Calculations on rhombohedral Fe8Ge [No. 148] with r²SCAN yield a maximum local magnetic moment of 2.78 Bohr magnetons, a magnetic polarization J of 2.25 T, a magnitude of the spin polarisation P at the Fermi energy of 17 % and an energy change from FM to the most stable non-FM ordering of 252 meV per magnetic atom. With r²SCAN+U, we obtain for orthorhombic CoFe5O8 [No. 53] a maximum local magnetic moment of 3.93 Bohr magnetons, a magnetic polarization J of 0.55 T and an energy change from FM to the most stable non-FM ordering of -201 meV per magnetic atom. With r²SCAN, we obtain for orthorhombic Mn2FeSb2 [No. 62] a maximum local magnetic moment of 3.72 Bohr magnetons, a magnetic polarization J of 0.00 T, a magnitude of the spin polarisation P at the Fermi energy of 0.0 % and an energy change from FM to the most stable non-FM ordering of -45 meV per magnetic atom. Calculations on cubic Cr2WN4 [No. 227] with GGA-PBE yield a maximum local magnetic moment of 2.17 Bohr magnetons, a magnetic polarization J of 0.00 T and an energy change from FM to the most stable non-FM ordering of -192 meV per magnetic atom. With r²SCAN+U, we obtain for cubic nickel orthotitanate [No. 227] a maximum local magnetic moment of 1.69 Bohr magnetons, a magnetic polarization J of 0.64 T and an energy change from FM to the most stable non-FM ordering of 1 meV per magnetic atom. With r²SCAN+U, we obtain for rhombohedral LiVTc2O6 [No. 146] a maximum local magnetic moment of 1.53 Bohr magnetons, a magnetic polarization J of 0.23 T and an energy change from FM to the most stable non-FM ordering of -173 meV per magnetic atom. Experiment gives FeF2 (P42/mnm) an ordered moment of 4 μB (for Fe, 23 K). Experiment gives FeF2 (amorphous) a saturation moment per atom of 1.3 μB (film, approximate; saturated at high field, below 21 K, magnetization). With r²SCAN+U+rVV10, we obtain for FeF2 [C2/m] a maximum local magnetic moment of 3.45 Bohr magnetons, a magnetic polarization J of 0.43 T and an energy change from FM to the most stable non-FM ordering of -21.8 meV per magnetic atom. With r²SCAN, we obtain for rhombohedral La2Ni6Cu11 [No. 166] a maximum local magnetic moment of 0.13 Bohr magnetons, a magnetic polarization J of 0.03 T, a magnitude of the spin polarisation P at the Fermi energy of 4 % and an energy change from FM to the most stable non-FM ordering of 1 meV per magnetic atom. Calculations on orthorhombic Gd3GaS6 [No. 58] with GGA-PBE yield a maximum local magnetic moment of 6.90 Bohr magnetons, a magnetic polarization J of 0.38 T and an energy change from FM to the most stable non-FM ordering of -4 meV per magnetic atom. Calculations on MgCoGa2 [C2/m] with r²SCAN yield a maximum local magnetic moment of 1.63 Bohr magnetons, a magnetic polarization J of 0.00 T, a magnitude of the spin polarisation P at the Fermi energy of 0.0 % and an energy change from FM to the most stable non-FM ordering of -25 meV per magnetic atom. With r²SCAN, we obtain for trigonal ScVMo2C4 [No. 164] a maximum local magnetic moment of 0.37 Bohr magnetons, a magnetic polarization J of 0.04 T, a magnitude of the spin polarisation P at the Fermi energy of 32 % and an energy change from FM to the most stable non-FM ordering of 0.0 meV per magnetic atom. Calculations on tetragonal YMn4Ga2Ge2 [No. 139] with r²SCAN+rVV10 yield a maximum local magnetic moment of 3.37 Bohr magnetons, a magnetic polarization J of 0.00 T, a magnitude of the spin polarisation P at the Fermi energy of 0.0 % and an energy change from FM to the most stable non-FM ordering of -52 meV per magnetic atom. With r²SCAN+U, we obtain for tetragonal Rb2Mn2HCl5 [No. 123] a maximum local magnetic moment of 3.88 Bohr magnetons, a magnetic polarization J of 0.00 T and an energy change from FM to the most stable non-FM ordering of -31 meV per magnetic atom. With r²SCAN, we obtain for rhombohedral Ba3Ir4 [No. 166] a maximum local magnetic moment of 0.64 Bohr magnetons, a magnetic polarization J of 0.17 T, a magnitude of the spin polarisation P at the Fermi energy of 10 % and an energy change from FM to the most stable non-FM ordering of 15 meV per magnetic atom. Calculations on orthorhombic RbMnO2 [No. 62] with GGA-PBE yield a maximum local magnetic moment of 2.87 Bohr magnetons, a magnetic polarization J of 0.00 T and an energy change from FM to the most stable non-FM ordering of -34 meV per magnetic atom. With r²SCAN+rVV10, we obtain for trigonal K2Ra2V3F12 [No. 164] (remark: the magnetic order is undecided) a maximum local magnetic moment of 2.09 Bohr magnetons, a magnetic polarization J of 0.00 T and an energy change from FM to the most stable non-FM ordering of -266 meV per magnetic atom. With r²SCAN, we obtain for cubic La2MgAg [No. 225] a maximum local magnetic moment of 0.13 Bohr magnetons, a magnetic polarization J of 0.06 T, a magnitude of the spin polarisation P at the Fermi energy of 26 % and an energy change from FM to the most stable non-FM ordering of 5 meV per magnetic atom. With r²SCAN, we obtain for triclinic Mn4TaS8 [No. 1] (remark: the magnetic order is undecided) a maximum local magnetic moment of 4.07 Bohr magnetons, a magnetic polarization J of 0.41 T, a magnitude of the spin polarisation P at the Fermi energy of 74 % and an energy change from FM to the most stable non-FM ordering of -18.6 meV per magnetic atom. Measurements on KCuF3 (P4/mbm) find an ordered moment of 0.45 μB (tetragonal D4h^5, for Cu, 4.2 K). Calculations on KCuF3 [P4/mbm] with r²SCAN yield a maximum local magnetic moment of 0.73 Bohr magnetons, a magnetic polarization J of 0.00 T and an energy change from FM to the most stable non-FM ordering of -52 meV per magnetic atom. With r²SCAN, we obtain for Eu(OCN)2 [Fdd2] a maximum local magnetic moment of 6.80 Bohr magnetons, a magnetic polarization J of 0.82 T and an energy change from FM to the most stable non-FM ordering of 1 meV per magnetic atom. Calculations on CrTi3O6 [P1] with r²SCAN+U yield a maximum local magnetic moment of 2.41 Bohr magnetons, a magnetic polarization J of 0.00 T and an energy change from FM to the most stable non-FM ordering of -22 meV per magnetic atom. In experiments on CuCr2S4 (spinel, Fd-3m), the saturation moment per atom is 0.71 μB (approximate value). Calculations on monoclinic copper thiochromite [No. 10] with GGA-PBE yield a maximum local magnetic moment of 2.35 Bohr magnetons, a magnetic polarization J of 0.00 T, a magnitude of the spin polarisation P at the Fermi energy of 0.0 % and an energy change from FM to the most stable non-FM ordering of -111 meV per magnetic atom. Calculations on orthorhombic FeTiS2I2 [No. 44] with r²SCAN+rVV10 yield a maximum local magnetic moment of 3.34 Bohr magnetons, a magnetic polarization J of 0.00 T and an energy change from FM to the most stable non-FM ordering of -75.6 meV per magnetic atom. Calculations on hexagonal BaMgGa [No. 189] with r²SCAN yield a maximum local magnetic moment of 0.32 Bohr magnetons, a magnetic polarization J of 0.00 T, a magnitude of the spin polarisation P at the Fermi energy of 0.0 % and an energy change from FM to the most stable non-FM ordering of -61 meV per magnetic atom.